{"formula": "Li4SmY3Te8", "sg": "R-3m", "xc": "r²SCAN+rVV10 shifted to the HSE06 gap", "long-wavelength index of refraction": 2.76, "optical permittivity ε_opt": 7.63, "optical constant n at 589 nm": 3.16, "birefringence in the long-wavelength limit": 0.119, "Δn(589 nm)": 0.242, "direct-transition absorption onset at α = 1 × 10⁴ cm⁻¹ [eV]": 2.73}
{"formula": "C8H10BaN4O8", "sg": "P-1", "xc": "r²SCAN+rVV10 shifted to the HSE06 gap", "long-wavelength index of refraction": 1.74, "optical permittivity ε_opt": 3.04, "optical constant n at 589 nm": 1.78, "birefringence in the long-wavelength limit": 0.417, "Δn(589 nm)": 0.470, "constringence": 27}